r²SCAN+rVV10 gives C26H18F8N4O8 (space group P-1) a C 2p PDOS per atom integrated over occupied states of 2.4, a C 2p-band center vs. VBM (occupied states) of -5.20 eV, a H 1s PDOS per atom integrated over occupied states of 0.6, a H 1s-band center vs. VBM (occupied states) of -5.98 eV, an O 2p PDOS per atom integrated over occupied states of 4.7 and an O 2p-band center vs. VBM (occupied states) of -2.98 eV.
r²SCAN+DMFT at 600 K with a fixed double counting, paramagnetic gives Nb₂Mn (space group I4/mmm) (double counting: fixed, bands: r2scan, kelvin: 600) a band gap of the paramagnetic state from DMFT of 0.0 eV, a mass renormalisation factor within DMFT of 1.10, a DMFT Sommerfeld coefficient per mole of formula units of 4.0 mJ/(mol K²), a largest persistent on-site moment along one axis in the paramagnetic DMFT solution of 0.10 Bohr magnetons and a largest instantaneous local magnetic moment along one axis from DMFT of 1.78 Bohr magnetons.
r2SCAN meta-GGA gives Ca5Ga2As6 (space group Pbam) an E_above_hull of 0.0 meV/atom, an atomization energy per atom of 3.69 eV per atom and a theoretical density of 4.22 g/cm^3. Measurements on Ca5Ga2As6 (Pbam) find a density of 4.218 g/cm³ (orthorhombic, X-ray density).
r²SCAN+rVV10 with HSE06 band edges gives S_P in BaP₄Te₂ (space group Pnma) (on the 4c site with fractional coordinates (0.1, 0.25, 0.67)) (remark: further charges may be stable) a (+1/−1) charge transition level above the VBM of 0.95 eV and a (+1/−1) charge transition level below the CBM of 0.75 eV.
r²SCAN+rVV10 with HSE06 band edges gives C_Se in 2H-WSe₂ (remark: further charges may be stable) a no-phonon line energy for hole trapping by the defect in charge state -1 of 0.80 eV, a Franck–Condon shift for hole capture at charge -1 of 0.05 eV, an emission peak energy for radiative hole capture in charge state -1 of 0.75 eV and an emission linewidth at 300 K for hole capture by the -1 charge state of 0.12 eV.
r2SCAN meta-GGA gives CaYAuTe3 (space group Cmcm) an electron effective mass of 0.54 m_0.
r²SCAN+rVV10 shifted to the HSE06 gap gives CaNpBr6 (space group C2/m) a long-wavelength refractive index of 1.88, a high-frequency dielectric constant ε_∞ of 3.55, an index of refraction n for 589 nm light of 1.94, a birefringence Δn at long wavelengths of 0.038, a birefringence (λ = 589 nm) of 0.044 and an Abbe number V_d of 19.
r²SCAN+rVV10 with HSE06 band edges predicts that P63/mmc Mg(0001) on F-43m ScPdSb(110) (remark: this method failed a lab check: a barrier's change between two metals on one substrate) has an n-SBH of 0.275 eV and a p-SBH of 0.125 eV.
r2SCAN meta-GGA predicts that ZrCrAs (space group P-62m) has a mean Bader effective charge Q_B of Zr of 1.34 e, a mean Bader effective charge Q_B of Cr of 0.35 e and a mean Bader effective charge Q_B of As of -1.69 e.
r2SCAN meta-GGA gives Pt₂AuZn₈ (space group Immm) a density of states at the Fermi level with spin-orbit coupling of 0.25 per eV per atom.
r2SCAN meta-GGA predicts that zincblende BeS (temperature: 300, carriers: holes, doping: 19) has a ratio of POP to total scattering rate for holes in the pristine crystal at T = 300 K of 62 %, a 1/τ_POP (holes, pure crystal, 300 K) of 10.1 per ps, a valence-band deformation potential of 2.2 eV, an ε_∞ used in AMSET of 4.9, a zero-frequency dielectric constant ε(0) given to AMSET of 7.1 and an effective polar optical phonon energy of 83 meV.
MACE-MPA-0 (machine-learned potential) predicts that Sc₄RhAu₂Ga (space group R3̄m) has an elastic constant C44 of 29.20 GPa, a Poisson's ratio (Hill) of 0.322, a polycrystalline P-wave velocity of 4.014 km s⁻¹, a S-wave velocity of the polycrystalline material of 2.055 km s⁻¹ and a θ_D from elastic constants of 257.3 K.
SCAN+rVV10 predicts that laitakarite (Bi₄Se₃) (space group R3̄m) (-1.5% strain applied along the [11̄00] axis) has an energy relative to the unstrained structure of 0.841 meV/atom and a uniaxial normal stress (compression negative) of -0.759 GPa.
r2SCAN meta-GGA predicts that ScHf₃Co₂ (space group Fd3̄m) has a theoretical density of 10.84 g/cm^3, an energy above the convex hull of competing phases of 145 meV/atom, an atomization energy per atom of 5.56 eV per atom and a D(E_F) of 0.93 per eV per atom.
r²SCAN with spin–orbit coupling predicts that PbH₃SBr₃ (space group Cm) has a r2SCAN gap with SOC of 2.35 eV.
HSE06+BSE gives LiBO₂ (space group I4̄2d) a refractive index at λ = 589 nm from the Bethe–Salpeter equation of 1.765.
r²SCAN+rVV10 gives Rb2Ca(SeO3)2 (space group R-3m) a calculated direct band gap of 4.39 eV.
a thermal average over PBEsol's bands (fitted to HSE06's, with spin-orbit coupling) gives MgGa2SnN4 (space group I-42m) a m*_h,cond (HSE06 bands) of 1.257 m_0.
DFT (PBEsol) gives ScRhAu₂ (100) (space group I4/mmm) (9.7-Å-thick slab) an E_vac − E_F of 4.44 eV.
DFT (PBEsol) gives Ba₂Fe₂OS₂F₂ (space group I4/mmm) (remark: without LO-TO splitting) a maximum zone-center phonon frequency (no LO-TO splitting) of 452 cm^-1.
r²SCAN+rVV10 predicts that La₂NICl₂ (space group C2/m) has a heat of formation of -2.33 eV per atom.
r²SCAN with spin-orbit coupling gives Lu₂SiI₂ (space group R3̄m) a band gap calculated with r2SCAN including spin-orbit coupling of 0.14 eV.
r2SCAN meta-GGA predicts that ThMn₂GaGe (space group I4mm) has a net magnetization of 0.00 μ_B/atom.
GW (G0W0@r²SCAN) gives La₂ScGaO₆ (space group C2/m) (at the lattice parameters of La₂ScAlO₆) a calculated band gap of 5.69 eV.